crystalline Nb3MoC4/ZrO2, interfacial oxygen 2 nm⁻² by r²SCAN (remark: a learned potential made the glass) => vacuum work function of the electrode cleaved from the insulator 5.489 eV, unrelaxed work of separation 3.343 J/m^2
Co1 Ga2 Nb6 (P-62m) by r²SCAN => resistivity–mean free path product along the worst axis 29.4 ×10⁻¹⁶ Ω m²
Cd2 Hg1 S3 (Cc), n-type conduction by r2SCAN + spin-orbit coupling => maximum power factor divided by relaxation time at 300 K 1.3 ×10¹⁰ W/(m K² s), maximum power factor divided by relaxation time at 600 K 3.6 ×10¹⁰ W/(m K² s), maximum power factor divided by relaxation time at 900 K 6.5 ×10¹⁰ W/(m K² s)
Al1 Ru2 Y2 (Immm) by r²SCAN => average phonon frequency of the Y atoms 128 cm^-1, average phonon frequency of the Ru atoms 115 cm^-1, average phonon frequency of the Al atoms 260 cm^-1
Ru3 Ti2 Zr1 (P4/mmm) by GAM => N(E) within ~0.2 eV of E_F 0.266 states/eV per atom
La3CoGa3Si2 (P-62m) by r²SCAN (remark: metallic, and in good metals electrons carry most of the heat) => bulk/shear modulus ratio 1.98, longitudinal speed of sound 4.40 km/s, transverse sound velocity 2.42 km/s, average speed of sound 2.69 km/s, θ_Debye 288 K, amorphous limit of the lattice thermal conductivity 0.66 W/m·K
Rh3 Sn1 (I4/mmm) by r2SCAN + spin-orbit coupling => magnetic anisotropy constant K -0.76 MJ/m³, MAE -0.096 meV per magnetic atom, spin magnetisation 0.16 T
KCaCrCl6 (P-31c) by r2SCAN+U+rVV10 => T_Curie 1.0 K, mean-field ordering temperature 1.3 K, Θ_CW 1.3 K, magnon bandwidth 0.29 meV, stiffness constant D in the magnon dispersion E = Dq² 1.8 meV Å², A_exch 0.01 pJ/m
Al2BiP (I-42d), interstitial Cd by the study of a defect (r2SCAN+rVV10, against HSE06's band edges) => E_form (mid-gap Fermi level, growth conditions favoring the defect) 2.36 eV, interstitial E_f at E_F = E_g/2 (elemental chemical potential) 2.36 eV
TeSO5 (P-1) by r2SCAN+rVV10 => shear modulus 25.7 GPa, modulus of elasticity 65.0 GPa, Poisson ratio 0.26, calculated density 4.26 g/cm^3, bulk modulus 41.9 GPa, universal anisotropy 1.4
Er2 Mo3 Si4 (P2_1/c) by r²SCAN => interband contribution to ε_2 at 3 eV 16, interband contribution to ε_2 at 5 eV 10
F9 Hg2 Rb3 (P-3m1) by r²SCAN => energy above the convex hull 46 meV per atom, E_coh per atom 2.82 eV per atom, calculated density 5.34 g/cm^3, SOC-corrected formation energy -2.031 eV per atom